According to r2SCAN+U and HSE06, CoVO3 (P-1, #2) has a static permittivity of 18.7.

At the DFT (PBEsol) level, KAu2P (I-42d, #122) (remark: doubtful) shows a static permittivity of 22.4.

At the r2SCAN and r2SCAN+rVV10 level, LaAgSeS (R-3m, #166) shows a static permittivity of 17.1.

At the r2SCAN and PBEsol+U level, MnSb2S4 (Pnma, #62) shows a static permittivity of 32.8.

At the r2SCAN+U and HSE06 level, Ba2CaCuFe2F14 (C2/c) shows a static permittivity of 9.6.

According to r2SCAN meta-GGA, PbGa2O4 (Ama2, #40) has a static permittivity of 18.3.

At the r2SCAN and HSE06 level, Cu5O2(PO4)2 (P-1, #2) shows a static permittivity of 7.7.

According to r2SCAN and r2SCAN+rVV10, ordered GeSe0.875S0.125 (P-1, #2) has a static permittivity of 18.9.

At the DFT (PBEsol) level, AlSc4InN6 (P3m1) (remark: doubtful) shows a static permittivity of 44.1.

As measured, ZnTiO3 (R-3) has a static permittivity of 19 (microwave dielectric resonator). According to r2SCAN+D3(BJ)-ATM, ilmenite-type ZnTiO3 (R-3) has a static permittivity of 23.8.

At the r2SCAN+D4 level, CsLi2BiBr6 (R-3) shows a static permittivity of 9.0.

According to r2SCAN+U, with HSE06's ε∞, Ba3NiO4 (R-3, #148) has a static permittivity of 21.9.

According to HSE06 hybrid DFT, Pb2Pa2O7 (Cmmm, #65) has a static permittivity of 33.4.

At the r2SCAN meta-GGA level, Cs2UO2Cl4 (C2/m, #12) ((010) in-plane biaxial strain of +3%) shows a static permittivity of 6.7.